When half-Heusler TiPtSn [#216] is calculated with r²SCAN + spin-orbit coupling (remark: The undoped crystal's own electrons and holes change the coefficient by 10 μV/K or more up to 10¹⁸ per cm³ at 600 K and up to 10¹⁹ at 900 K, and the second set's often at heavier doping and lower temperature too. Those values hang on the gap, and on giving electrons and holes the same relaxation time), the S_undoped(600 K) is -42 μV/K and the S_undoped(900 K) is 36 μV/K.